{"formula": "Ca3Ga5", "sg": "Cmcm", "xc": "HSE06 + SOC", "undoped a-axis Seebeck coefficient at 300 K [uV/K]": 3, "undoped a-axis Seebeck coefficient at 900 K [uV/K]": 13, "intrinsic Seebeck coefficient along the b axis at 900 K [uV/K]": 11}
{"formula": "CoGa2S4", "sg": "I-4", "xc": "r²SCAN", "net magnetic moment μ [μ_B/atom]": 0.00}
{"formula": "monoclinic GaAlO3", "case": "evaluated at temperature T = 300 K", "xc": "r²SCAN", "phonon frequency below which 50% of the heat is carried [1/cm]": 102, "phonon frequency below which 90% of the heat is carried [1/cm]": 264}
{"formula": "C3H9Al3NO14P3", "sg": "Cc", "xc": "r2SCAN+rVV10", "electron occupation of the 2p subshell per nitrogen atom": 2.8, "occupied N 2p band center relative to the valence band maximum [eV]": -3.82, "electron occupation of the 1s subshell per hydrogen atom": 0.6, "occupied H 1s band center relative to the valence band maximum [eV]": -4.89, "electron occupation of the 3p subshell per aluminum atom": 0.7, "occupied Al 3p band center relative to the valence band maximum [eV]": -5.40}
{"formula": "ZrPtSn", "sg": "F-43m", "xc": "r²SCAN", "remark": "signs depend on the cell's orientation", "r41 (ionic) [pm/V]": -0.71}
{"formula": "La4SnAs2Te", "sg": "P2/m", "xc": "r2SCAN+rVV10", "ħω_p (intraband, unscreened) [eV]": 1.74, "smallest eigenvalue of the unscreened plasma frequency tensor [eV]": 1.46, "ħω of the lowest plasmon [eV]": 13.29, "solar-weighted absorptance of an optically thick sample [%]": 63, "visible light transmittance of a 10 nm film [%]": 44, "width of the hyperbolic frequency range [eV]": 0.00}
{"formula": "C4H4Mn3O10P2", "sg": "P-1", "xc": "r2SCAN+U+rVV10", "dNN(H–C) [Å]": 1.09, "dNN(C–O) [Å]": 1.25, "dNN(P–O) [Å]": 1.52, "dNN(Mn–O) [Å]": 2.06}
{"formula": "Ba2PdO3", "sg": "Immm", "xc": "r²SCAN", "shear modulus G [GPa]": 47, "modulus of elasticity [GPa]": 122}
{"formula": "LiAgPuCl6", "sg": "P-31c", "xc": "r2SCAN+rVV10", "size of the spin moment per plutonium atom with spin-orbit interaction included [Bohr magnetons]": 3.71, "net spin moment with SOC [μB per formula unit]": 3.86}
{"formula": "Rb2HfIBr5", "sg": "I4mm", "xc": "r2SCAN+rVV10", "dNN(Hf–Br) [Å]": 2.60, "dNN(Hf–I) [Å]": 2.86, "dNN(Rb–I) [Å]": 3.77}
{"formula": "Sr4Al6O12Se", "sg": "I-43m", "case": "electrons", "xc": "r2SCAN + SOC", "thermoelectric power at 600 K and a carrier density of 1e+18 cm⁻³ [uV/K]": -470, "thermoelectric power at 600 K and a carrier density of 1e+19 cm⁻³ [uV/K]": -276, "thermoelectric power at 600 K and a carrier density of 1e+20 cm⁻³ [uV/K]": -108}
{"formula": "AgBiVO5", "sg": "C2/c", "xc": "r²SCAN", "DOS at the Fermi level [per eV per atom]": 0.057}
{"formula": "FeCr2Te4", "sg": "C2/m", "case": "neutral Fe vacancy (V_Fe), at the Fe-rich extreme", "xc": "r²SCAN", "formation energy [eV]": -0.63}
{"formula": "Ba4PtO6", "sg": "R-3c", "xc": "r²SCAN", "distance to the convex hull [meV atom⁻¹]": 0.0, "cohesive energy per atom [eV per atom]": 5.17, "D_calc [g/cm3]": 7.25, "ΔHf (incl. SOC) [eV per atom]": -2.376}
{"formula": "C32H22CuF2N6S4", "sg": "C2/m", "xc": "r2SCAN+rVV10", "electron occupation of the 3d subshell per copper atom": 9.5, "occupied Cu 3d band center relative to the valence band maximum [eV]": -2.89, "electron occupation of the 2p subshell per carbon atom": 2.5, "occupied C 2p band center relative to the valence band maximum [eV]": -6.14, "electron occupation of the 2p subshell per nitrogen atom": 3.2, "occupied N 2p band center relative to the valence band maximum [eV]": -5.16}
{"formula": "CaCoRh4P2", "sg": "Immm", "xc": "HSE06", "DOS near EF (about ±0.2 eV) [states/eV per atom]": 0.394}
{"formula": "Sr3Ga2O6", "sg": "I4/mmm", "case": "Si replacing Ga (Si_Ga), growth conditions most conducive to defect formation", "xc": "r2SCAN with HSE06 band edges", "defect formation energy at the valence band maximum (q = +1) [eV]": -0.85, "defect formation energy at the valence band maximum (q = 0) [eV]": 1.97}
{"formula": "KAgGaF6", "sg": "C2", "xc": "r²SCAN", "effective valence band density of states (300 K) [cm⁻³]": 4.4e+20, "energy offset ΔE to the next same-spin valence band [eV]": 1.03, "splitting between the highest spin-up and highest spin-down valence states [eV]": 0.33}
{"formula": "K2TlAs", "sg": "Pbcm", "xc": "r2SCAN+rVV10", "real relative permittivity (n² − k²) at 633 nm": 9.5, "imaginary part of the dielectric constant at a wavelength of 633 nm": 6.1}
{"formula": "Pd2Pt7AuAg", "sg": "Cm", "case": "(010) in-plane biaxial strain of +1%", "xc": "PBEsol", "DOS near EF (about ±0.4 eV) [states/eV per atom]": 1.292, "strain energy Es [meV atom⁻¹]": 1.477, "mean in-plane normal stress in the tension-positive convention [GPa]": 1.449}
{"formula": "ZnGa12Al6", "sg": "R-3", "xc": "r²SCAN", "resistivity–mean free path product along the worst axis [×10⁻¹⁶ Ω m²]": 12.3}
{"formula": "MnPd0.5Ni0.5", "sg": "P4/mmm", "case": "random-alloy phase", "xc": "r²SCAN", "average first-neighbour Mn–Pd interatomic distance [Å]": 2.66, "average first-neighbour Mn–Ni interatomic distance [Å]": 2.61, "average Pd–Pd nearest-neighbor distance [Å]": 2.77, "average first-neighbour Pd–Ni interatomic distance [Å]": 2.73, "average Ni–Ni nearest-neighbor distance [Å]": 2.69}
{"formula": "MgCoZn12", "sg": "C2/m", "case": "neutral Zn vacancy (V_Zn) (site 2 of 4), vs. pure elements, 28 atoms/cell", "xc": "OFR2", "remark": "doubtful: it includes the strain energy of another functional's geometry", "formation energy [eV]": 0.43}
{"formula": "NaNO", "sg": "P21/c", "case": "Cl on O's site, site 4e at 0.03 0.15 0.86", "xc": "r2SCAN with HSE06 band edges", "300 K emission peak width (FWHM) for capture of a VBM hole by the -1 charge state [eV]": 0.74}
{"formula": "Y2In2Al", "sg": "P4/mbm", "xc": "r²SCAN", "imaginary part of the interband dielectric function at 3 eV": 12, "imaginary part of the interband dielectric function at 5 eV": 7.1}
{"formula": "Li4WO5", "sg": "P-1", "case": "Li vacancy (V_Li), 1f site at (0.5, 0, 0.5), at the chemical potential limit giving the lowest defect formation energy", "xc": "r2SCAN with HSE06 band edges", "defect formation energy at the valence band maximum (q = +1) [eV]": 1.47, "defect formation energy at the valence band maximum (q = 0) [eV]": 1.90, "defect formation energy at the valence band maximum (q = -1) [eV]": 3.23}
{"formula": "bixbyite In2O3", "sg": "Ia-3", "case": "interstitial F next to interstitial H", "xc": "HSE06", "remark": "F_i(+1) can rearrange into a lower defect; F_i can rearrange into a lower defect", "Eb for Fermi level at the host's own trapped hole's level (isolated defects minus complex) [eV]": 0.05}
{"formula": "melt-quenched amorphous In–Ge–O (35.3 at.% In, 3.9 at.% Ge and 60.8 at.% O)", "xc": "r2SCAN with HSE06's shift", "remark": "a learned potential made the glass", "refractive index n at λ = 633 nm": 2.112}
{"formula": "Zn2Ga2Sn", "sg": "I4/mmm", "xc": "r²SCAN", "mean Bader basin volume V_Bader of Zn [Å^3]": 16.2, "mean Bader basin volume V_Bader of Ga [Å^3]": 17.9, "mean Bader basin volume V_Bader of Sn [Å^3]": 25.4}
{"formula": "ZnCN2 (zinc cyanamide)", "sg": "I-42d", "case": "N 1s XPS peak", "xc": "HSE06", "core-level binding energy referenced to the VBM [eV]": 395.84}
{"formula": "Sr2Bi2O5", "sg": "P21/c", "xc": "r2SCAN shifted to the HSE06 gap", "optical absorption edge at 1 μm⁻¹ (direct transitions only) [eV]": 3.22, "calculated absorption threshold measured from the band-gap energy [eV]": 0.13, "optical absorption edge at 10 μm⁻¹ (direct transitions only) [eV]": 4.17, "direct absorption coefficient at 589 nm [per μm]": 0.00, "maximum theoretical PV efficiency for a 0.5-micrometer-thick absorber (direct absorption only) [%]": 2.6}
{"formula": "PtCu", "sg": "P4/mmm", "xc": "r²SCAN", "volume [Å³/atom]": 13.5}